crystal  space group  system  theory  result
alpha-tungsten carbide  -  -2.4% uniaxial strain along [0001]  DFT-PBEsol  D(E) averaged from about 0.2 eV below to about 0.2 eV above EF 0.158 states/eV per atom; mean Fermi speed 5.487 10⁵ m/s; isotropically averaged Drude plasma energy 3.568 eV; Drude ħω_p (ab-plane component) 3.827 eV; Drude ħω_p (c-axis component) 2.982 eV; directionally averaged resistivity–mean free path product 22.18 10⁻¹⁶ Ω m²
tetragonal hafnium titanium zirconium nitride (Hf2TiZrN4)  I-4m2  -  DFT-PBE  D(E) averaged from about 0.2 eV below to about 0.2 eV above EF 0.352 states/eV per atom
orthorhombic Al-Cu compound AlCu3  Pmmm  on the lattice of NiCu3  DFT-PBE  D(E) averaged from about 0.2 eV below to about 0.2 eV above EF 0.280 states/eV per atom
WSi3C4  P3m1  -  PW91  D(E) averaged from about 0.2 eV below to about 0.2 eV above EF 0.221 states/eV per atom
tetragonal Co-Al compound CoAl2(001) slab  I4/mmm  8.3 Å film  WC  D(E) averaged from about 0.2 eV below to about 0.2 eV above EF 1.076 states/eV per atom
inverse perovskite Ti3InC  -  -  DFT (r2SCAN)  D(E) averaged from about 0.2 eV below to about 0.2 eV above EF 0.631 states/eV per atom
face-centered cubic elemental silver  -  -  SCC-DFTB (tight binding)  D(E) averaged from about 0.2 eV below to about 0.2 eV above EF 0.338 states/eV per atom; mean Fermi speed 11.65 10⁵ m/s
alpha-tantalum hemicarbide  P-3m1  -  DFT-PBEsol  D(E) averaged from about 0.2 eV below to about 0.2 eV above EF 0.233 states/eV per atom; Hill shear modulus 150.8 GPa; Young's modulus (Voigt–Reuss–Hill average) 382.0 GPa; single-crystal elastic constant C11 495.9 GPa; single-crystal elastic constant C12 169.5 GPa; single-crystal elastic constant C13 149.9 GPa